diamond cubic Si, holes | PBEsol on HSE06 bands + spin-orbit coupling | drift mobility μ_d at room temperature: 600 cm²/(V s) | density-of-states-weighted mobility at room temperature: 480 cm²/(V s) | diffusion constant at room temperature: 16 cm²/s | momentum scattering time (300 K): 130 fs | acoustic phonon contribution to resistivity (to the nearest 5%): 50 | transport effective mass at room temperature: 0.38 m₀
KMnBr3 (space group Pnma) | r2SCAN+U+rVV10 | average self-force constant of K: 27 N/m | average self-force constant of Mn: 74 N/m | average self-force constant of Br: 55 N/m
rocksalt AgCl | revTPSS | formation energy per atom: -0.33 eV per atom [measured: formation enthalpy -127.07 kJ/mol (298.15 K)]
LaMgGaTe4 (space group Ama2) | DD-r2SCANH with spin-orbit coupling | theoretical bandgap: 1.71 eV